Simulation summary

BaCaLaBiO<sub>6</sub> (space group P4<sub>2</sub>/nnm) by r2SCAN => hole mass (in the ab plane) 2.5 m_e, hole mass (along c) 18 m_e
K3LuAs2 (space group Ibam) by r2SCAN+rVV10 => hole mass (along c) 0.52 m_e, hole mass (along a) 2.3 m_e, hole mass (along b) 25 m_e
C<sub>24</sub>H<sub>20</sub>Cd<sub>2</sub>Cl<sub>2</sub>N<sub>12</sub>O<sub>2</sub> (space group P-1) by r2SCAN+rVV10 => hole mass (along b) 2.3 m_e
K<sub>2</sub>ZnSiSe<sub>4</sub> (space group Fddd) by r2SCAN+rVV10 => hole mass (along a) 1.1 m_e, hole mass (along b) 1.1 m_e, hole mass (along c) 3.5 m_e